Computed values

Crystal, Symmetry, Method, Result
TiCu7, Fm-3m, SevenNet-l3i5 (machine-learned potential), unit cell volume 399.8 Å³; number of atoms in the cell 32
LaMn2Rh, "Ama2, no. 40", DFT-PBE, unit cell volume (Z = 12) 887.0 Å³